DFT results

r²SCAN+U run on CoMgO12P3Zr in No. 161 finished: largest atomic moment = 3.06 μB, magnetisation = 0.00 T, lead of parallel spins over the best other order = -23 meV per magnetic atom
r2SCAN meta-GGA run on ordered Zr0.5Ti0.5Co2 in No. 216 finished: largest atomic moment = 1.48 μB, magnetisation = 0.60 T, size of the spin polarisation at Fermi level = 8 %
r²SCAN+U+rVV10 run on F7LaV in No. 14 (remark: the magnetic order is undecided) finished: largest atomic moment = 0.77 μB, magnetisation = 0.10 T, lead of parallel spins over the best other order = 0.0 meV per magnetic atom
r2SCAN meta-GGA run on Fe6Ge4Zr in No. 166 finished: largest atomic moment = 2.72 μB, magnetisation = 0.00 T, size of the spin polarisation at Fermi level = 0.00 %, lead of parallel spins over the best other order = -14 meV per magnetic atom